Calculated properties

crystal & symmetry & system & theory & remark & result \\
\hline
SnF$_{3}$(100) [Fm$\bar{3}$m] contacted by MoC(10$\bar{1}$0) [P$\bar{6}$m2] & - & - & r²SCAN+rVV10 with HSE06 band edges & this method failed a lab check: a barrier's change between two metals on one substrate & electron barrier height 1.73 eV; hole barrier height 2.25 eV \\
m-lithium zirconate & - & - & r²SCAN & - & cell volume per atom 10.1 Å^3/atom \\
tetragonal Ga$_{2}$MgTe$_{4}$ & I422, #97 & at 2 GPa & HSE12s & - & computed smallest valence-to-conduction band gap at the same k-point 0.186 eV \\
monoclinic AlIn$_{3}$NAs$_{3}$ & Cm, #8 & - & r²SCAN & - & average nearest-neighbor distance at the 4-coordinate N site 2.205 Å \\
film of YSe(100) [Fm$\bar{3}$m] on Cu$_{2}$CdSnTe$_{4}$(001) [I$\bar{4}$2m] & - & - & r²SCAN+rVV10 & - & closest atomic contact across the interface 2.77 Å; interface dipole Δ -1.66 eV \\
cubic AlZnAgSc & F$\bar{4}$3m, #216 & (1 1 0)-oriented surface, 6.8 Å film & GGA-PBEsol & - & computed band-gap energy 0.00 eV \\
RbPb2BiO4 & C2 & - & r²SCAN & - & number of 6s electrons per bismuth atom in filled states 1.6; occupied Bi 6s band centre relative to the VBM -8.60 eV; number of 6p electrons per bismuth atom in filled states 1.6; occupied Bi 6p band centre relative to the VBM -3.15 eV; number of 2p electrons per oxygen atom in filled states 5.0; occupied O 2p band centre relative to the VBM -2.02 eV \\
Y4Si3Ge & Cm & - & r²SCAN & - & cell volume per atom 22.0 Å^3/atom \\
Ba3Bi6MgSe13 & P21/m & - & r²SCAN+rVV10 & - & formation energy per atom -1.08 eV atom⁻¹ \\
monoclinic Zr$_{3}$CS$_{3}$ & P2$_{1}$/m, #11 & - & r²SCAN & - & density of electronic states at ε$_{F}$ 0.22 per eV per atom \\
tetragonal GaMnTi$_{2}$ & P4/mmm, #123 & - & r²SCAN & - & elastic stiffness C11 120 GPa; elastic stiffness C12 99.4 GPa; elastic stiffness C13 92.6 GPa; elastic stiffness C33 119 GPa; elastic stiffness C44 94.8 GPa; elastic stiffness C66 88.3 GPa \\
monoclinic Zn$_{4}$La$_{3}$Si$_{2}$ & C2/m, #12 & - & r²SCAN & - & formation energy per atom -0.59 eV atom⁻¹ \\
Co4CuAgAl2 & Cmmm & +3% biaxial strain in the (001) plane & GGA-PBEsol & - & cell volume per atom 12.3 Å^3/atom \\
ZrV(PO4)2 & C2/m & - & r²SCAN+U & - & bulk/shear modulus ratio 1.58; longitudinal sound velocity 6.69 km s⁻¹; transverse sound velocity 3.92 km s⁻¹; average sound velocity 4.34 km s⁻¹; Debye temperature θ$_{D}$ 566 K; glass limit of κ$_{lat}$ 1.5 W/m-K \\
PuWO6 & R-3 & - & HSE & - & computed band-gap energy 2.05 eV \\
cubic Sr$_{2}$NF (strontium nitride fluoride) & Fd$\bar{3}$m, #227 & C dopant on a N site & r²SCAN with HSE06 band edges & further charges may be stable & spectral width of the emission at T = 300 K (h⁺ capture, initial q = -1) 0.49 eV \\
CuWO3F2 & P21/m & - & r²SCAN & - & magnetic moment 0.00 μB per atom \\
film of SrGa$_{4}$(101) [I4/mmm] on Al$_{4}$CO$_{4}$(010) [Cmc2$_{1}$] & - & - & r²SCAN+rVV10 & - & closest atomic contact across the interface 1.92 Å; interface dipole Δ 0.00 eV \\
hexagonal Laves phase Ir$_{2}$Mg & - & face: (0 0 1) & a learned potential, on slabs that it relaxed and DFT didn't & - & average surface energy of the equilibrium crystal shape from slabs relaxed with a machine-learned potential rather than DFT 2.26 J/m^2; area fraction of the dominant facet family in the Wulff shape (MLIP-relaxed slabs, no DFT relaxation) 31 %; flatness of the Wulff construction from slabs optimized with a machine-learned interatomic potential and not with DFT 1; elongation of the equilibrium crystal shape from slabs relaxed with a machine-learned potential rather than DFT 1.02; Wulff particle sphericity Ψ (surface slabs relaxed by a machine-learning force field, not DFT) 0.98; {001} contribution to the surface area of the equilibrium crystal shape (ECS), from slabs optimized with an ML potential rather than DFT 2 % \\
orthorhombic gadolinium molybdate & - & - & r²SCAN & - & formation energy per atom -2.69 eV atom⁻¹ \\
hexagonal Ga$_{6}$Pd$_{4}$La & P$\bar{6}$m2, #187 & - & r²SCAN & - & number of 5d electrons per lanthanum atom in filled states 2.1; barycentre of the filled part of the La 5d band referenced to the Fermi energy -2.65 eV; number of 4f electrons per lanthanum atom in filled states 0.2; barycentre of the filled part of the La 4f band referenced to the Fermi energy -1.93 eV; number of 4d electrons per palladium atom in filled states 9.2; barycentre of the filled part of the Pd 4d band referenced to the Fermi energy -3.65 eV \\
LaLuGeN2O2 & P3m1 & - & r²SCAN & - & effective mass of electrons 0.55 m_e \\
tetragonal MnNaSe$_{2}$ & I$\bar{4}$m2, #119 & - & HSE & doubtful: it relaxed to a cell whose proportions differ from the given one's by over 8% & DOS near E$_{F}$ (about ±0.2 eV) 0.265 states/eV per atom; spin polarization near E$_{F}$ 99.88 %; maximum spin magnetic moment on a single atom 4.364 Bohr magnetons \\
tetragonal RhNb & P4/mmm, #123 & - & r²SCAN & - & Nb–Rh nearest-neighbor distance 2.79 Å \\